Calculated properties

With r²SCAN, we obtain for Nb2Ba6O11 (P1) (remark: signs depend on the cell's orientation) a second-harmonic coefficient (d32) of -0.16 pm/V, a second-harmonic coefficient (d31) of 0.13 pm/V, a second-harmonic coefficient (d14) of -0.05 pm/V and a second-harmonic coefficient (d33) of -0.01 pm/V. With r²SCAN, we obtain for Zn2OSe (I-42d) (remark: signs depend on the cell's orientation) a second-harmonic coefficient (d14) of 5.26 pm/V.